Computed values

* LiTb6Mg22 (R3m): DFT-r2SCAN (remark: 4f moments left out) magnetic moment 0.00 μB/formula unit
* LiTl$_{11}$Pa$_{4}$F$_{32}$ (No. 44): PBE0 total moment μ$_{tot}$ 0.00 μB per formula unit